DFT results

[r²SCAN] CoIrCuGe (F-43m): CIE 1976 lightness = 78, a* = -2, b* = 5, C*ab = 5
[r²SCAN] AgInZr (P6₃/mmc): CIE 1976 lightness = 76, a* = 3, b* = 3, C*ab = 5
[r2SCAN+rVV10] CaInLa₂O (P4/mmm): CIE 1976 lightness = 77, a* = 2, b* = 3, C*ab = 3
[r²SCAN] AuNSr₄ (I4₁/a): CIE 1976 lightness = 65, a* = 5, b* = 3, C*ab = 6
[r²SCAN] In₄NbRh₅ (P4/mmm): CIE 1976 lightness = 77, a* = -2, b* = 4, C*ab = 4
[r²SCAN] Au₂LaNi₃ (P6/mmm): CIE 1976 lightness = 80, a* = 1, b* = 5, C*ab = 5
[r²SCAN] Pd4PtZn3 (Pmmm): CIE 1976 lightness = 83, a* = 0.00, b* = 3, C*ab = 4
[r²SCAN] AgLa₂Sn₃ (Fmmm): CIE 1976 lightness = 76, a* = 4, b* = 2, C*ab = 4